Calculated properties

Task: estimate the r²SCAN result for trigonal Co2Pd [P-3m1].
Answer: stiffness matrix element C11 348 GPa, stiffness matrix element C12 142 GPa, stiffness matrix element C13 123 GPa, stiffness matrix element C33 371 GPa, stiffness matrix element C44 71.8 GPa and stiffness matrix element C14 -32.2 GPa

Task: estimate the DD-RSH-CAM with spin-orbit coupling result for wurtz-stannite Li2CdGeS4.
Answer: offset of the lowest direct gap above the band gap calculated with DD-RSH-CAM 0.00 eV

Q: What does r2SCAN+rVV10 give for Y5TeSe5 [C2/m]?
A: The density of electronic states at εF is 0.34 per eV per atom.

Q: What does r2SCAN+rVV10 give for AuCu3-type TmIn3(111)/rhombohedral InSe(0001)?
A: The shortest film–substrate distance is 3.12 Å and the interface dipole Δ is -0.214 eV.

Q: What does r²SCAN give for orthorhombic Ca3Pd7P2 [Cmmm]?
A: The perceptual lightness L* is 79, the a* (CIELAB colour) is -2, the b* value is 7 and the C*ab is 7.

Task: estimate the r²SCAN result for triclinic Ba2CuTeO6 [P-1] (at 300 K).
Answer: phonon frequency below which 50% of the heat is carried 47 cm^-1 and phonon frequency below which 90% of the heat is carried 183 cm^-1

Task: estimate the r²SCAN result for rhombohedral La6CoRu2Au [R3] (remark: metallic, and in good metals electrons carry most of the heat).
Answer: Pugh's ductility index (B/G) 3.30, P-wave velocity VP 2.89 km s⁻¹, shear wave velocity 1.34 km s⁻¹, mean sound velocity vm 1.51 km s⁻¹, θD 146 K and glass limit of κ_lat 0.33 W m⁻¹ K⁻¹

Q: What does r²SCAN give for tetragonal LiMnAu [P4/nmm]?
A: The maximum local magnetic moment is 4.02 μ_B, the saturation magnetic polarisation Js is 0.00 T, the absolute value of the spin polarization at EF is 0.00 % and the magnetic energy difference ΔE = E_other − EFM (lowest-energy other order) is -213 meV per magnetic atom.

Task: estimate the r²SCAN result for tetragonal YSc2AlN [P4/mmm].
Answer: volume 18.6 Å³ per atom

Task: estimate the r2SCAN shifted to the HSE06 gap result for orthorhombic CoCr2SeS3 [Imm2].
Answer: calculated absorption onset energy minus bandgap 0.50 eV, optical absorption edge at 10 μm⁻¹ (direct transitions only) 1.98 eV, absorption coefficient at 589 nm from direct transitions 40 per μm and ideal solar conversion efficiency of a 0.5 micron thick PV cell without phonon-assisted absorption 17.5 %

Q: What does r²SCAN give for monoclinic Ca3Ce2PaP6 [C2/m]?
A: The magnetic moment is 0.08 μ_B/atom.

Q: What does r²SCAN give for orthorhombic ScMgGa3 [Cmcm]?
A: The unsigned quadrupole coupling constant (QCC) of Mg is 2.34 MHz and the Mg NQR frequency ν_NQR (highest line) is 0.651 MHz.

Task: estimate the r²SCAN result for monoclinic Ag5SnSe5 [C2/m].
Answer: mean ε2 over 800–2500 nm (interband only, no Drude term) 10

Q: What does r²SCAN give for rhombohedral Sr4RhO6 [R-3c]?
A: The 1D u_rms(Sr) at 298 K is 0.080 Å, the 1D u_rms(Rh) at 298 K is 0.059 Å and the 1D u_rms(O) at 298 K is 0.085 Å.

Q: What does derived from the RPA on the spins' coupling (on r2SCAN+U's orbitals) give for monoclinic CdCrO(AsO4) [C2/c]?
A: The ΔE_RPA = E(FM) − E(lowest antiparallel order) is 28 meV per magnetic atom.

Task: estimate the MEAM (force field) result for tetragonal MnFe2Ni [P4/mmm].
Answer: incompressibility 162 GPa

Task: estimate the PBEsol result for triclinic RbInBr6 [P1].
Answer: calculated Eg 2.23 eV

Task: estimate the r²SCAN result for hexagonal Nb9PdAs7 [P-6].
Answer: perceptual lightness L* 76, a* (CIELAB colour) 2, b* value 3 and C*ab 3

Task: estimate the r²SCAN result for rhombohedral Ba7Al(BO3)6 [R-3].
Answer: volume 14.6 Å³ per atom

Q: What does r²SCAN give for tetragonal Sr2PdZn4Ga3 [P-4m2]?
A: The stiffness matrix element C11 is 112 GPa, the stiffness matrix element C12 is 26.0 GPa, the stiffness matrix element C13 is 51.4 GPa, the stiffness matrix element C33 is 97.8 GPa, the stiffness matrix element C44 is 27.4 GPa and the stiffness matrix element C66 is 22.4 GPa.

Q: What does PBEsol give for monoclinic Cs4AuCuAs2 [C2/m] (remark: doubtful)?
A: The εs is 14.1.

Q: What does r²SCAN give for orthorhombic Y4O4S3 [Amm2]?
A: The Kurtz–Perry effective second-harmonic generation coefficient dKP is 4.42 pm/V, the maximum SHG coefficient d for parallel pump and harmonic polarizations is 7.72 pm/V and the Miller's rule coefficient Δ is 0.049 pm/V.

Q: What does r²SCAN give for rhombohedral Hf8C5 [R-3m]?
A: The real part of the dielectric constant at a wavelength of 633 nm is 4.6 and the ε″(633 nm) is 13.

Task: estimate the r2SCAN+rVV10 result for KTl2LaBr6 [P21/c].
Answer: average Bader charge of K 0.84 e, average Bader charge of Tl 0.70 e, average Bader charge of La 2.01 e and average Bader charge of Br -0.71 e